DFT (r2SCAN) predicts that non-crystalline Si₀.₆₄La₀.₂₈Al₀.₀₈O₁.₀₉N₀.₄₉ (remark: a learned potential made the glass) has a static relative permittivity of 12.856.